Computed values

At the GGA-PBEsol level, the (1 1 0) face of Hf5NbFe4 [P4/mmm] (film thickness 8.8 Å) shows a surface formation energy of 2.3 J m-2.

At the r2SCAN meta-GGA level, the (0 0 1) face of PrRu2Si2 [I4/mmm] shows a surface formation energy of 1.5 J m-2.

At the HSEsol level, the (11-20) face of YNi2CuGa4 [R-3m] (film thickness 6.1 Å) (remark: doubtful: it includes the strain energy of another functional's geometry) shows a surface formation energy of 1.4 J m-2.

According to r2SCAN+rVV10, the (1-10) surface of Tl3SbS4 [P-1] (ending in Tl over Tl and S) has a surface formation energy of 0.3 J m-2.

According to RPBE, the (210) surface of HfPd4Au4 [I4/mmm] has a surface formation energy of 0.9 J m-2.

At the r2SCAN+rVV10 level, the (0 0 1) face of C42H22O2N6S8 [P-1] shows a surface formation energy of 0.1 J m-2.

According to r2SCAN meta-GGA, the (10-11) face of Pt3Ag2 [P-3m1] (film thickness 9.4 Å) has a surface formation energy of 1.6 J m-2.

According to r2SCAN meta-GGA, the (311) surface of TaReOsAl [F-43m] has a surface formation energy of 3.2 J m-2.